Calculated properties

We ran r2SCAN with HSE06 band edges on Al_Ge in SrLi2GeS4 in I-42m, tetragonal and found that its emission width at 300 K (electron capture at charge 0) is 0.53 eV.